When tetragonal Ti₃Ta₅ (No. 115) is calculated with r²SCAN, the calculated E_g is 0.00 eV. We ran r²SCAN on orthorhombic HoPtGe (No. 62) and found that its bulk modulus B_0 is 136 GPa. When tetragonal Nb₆GeSb (No. 115) ((2,2) superlattice) is calculated with MS-B86bl, the formation energy is -0.35 eV atom⁻¹. We ran HSE on monoclinic RbScGeTe₃ (No. 11) and found that its calculated E_g is 1.21 eV. We ran r²SCAN on Ti5Zn4Ga (P4/mmm) and found that its EFG tensor eigenvalue V_zz for Ga is -8.67 ×10²¹ V/m², its asymmetry parameter of the electric field gradient at Ga is 0.00, its absolute value of the nuclear quadrupole coupling constant of gallium is 35.8 MHz and its highest Ga NQR frequency is 17.9 MHz. When orthorhombic LaY₅Mg₆ (No. 65) is calculated with r²SCAN, the G-modulus is 22.1 GPa, the E is 56.1 GPa, the transverse contraction ratio is 0.27, the ρ is 3.56 g/cm^3, the bulk modulus is 40.5 GPa and the universal elastic anisotropy index is 3.5. When trigonal Fe₂Rh (No. 164) (u: 6.2, double counting: fixed, bands: r2scan, kelvin: 600) is calculated with r²SCAN+DMFT at 600 K with U = 6.2 eV and a fixed double counting, the magnetic-ion contribution to the states at the poorer edge of the DMFT gap (0 if there is no gap or a wide band sets it) is 0.00 %. We ran r²SCAN+U+rVV10 on trigonal TlGeVCl₆ (No. 149) and found that its hole effective density of states (Nv) at 300 K is 1.6e+20 per cm³, its separation of the two highest valence bands in the VBM spin channel is 0.51 eV and its E_VBM − E_VBM(opposite spin) is 0.41 eV.